- In4N3P (Cc): HSE (remark: doubtful: it includes the strain energy of another functional's geometry) ΔE relative to the Pm configuration 5.045 meV/atom